First-principles data

We ran PBEsol+DMFT on Pb2TiNbO6 (space group P4/mmm) and found that its γel is 7.86 mJ/(mol K²).
When HfVS2Se2 (space group C2/m) is calculated with PBEsol+DMFT, the γel is 28.470 mJ/(mol K²).
We ran PBEsol+DMFT on Hf2TaNbN4 (space group P3m1) and found that its γel is 6.104 mJ/(mol K²).
When ZrRuCo₄ (space group F-43m) ((001) plane strained biaxially by +2%, remaining dimensions unchanged) is calculated with PBEsol+DMFT, the γel is 80.16 mJ/(mol K²).